Computed values

PbCrO(BO3) [Pnma], (100) face, O (out of 3 O) termination above B, 2 O (out of 3 O) and O, from the bulk band edges by r2SCAN+U → surface electron affinity 3.73 eV
Ca3Mg5Si8O24 [P1] by r2SCAN shifted to the HSE06 gap → refractive index extrapolated to infinite wavelength 1.65, high-frequency dielectric constant 2.72, optical constant n at 589 nm 1.66, optical birefringence (λ → ∞) 0.026, birefringence at 589 nm 0.027, ν_d 76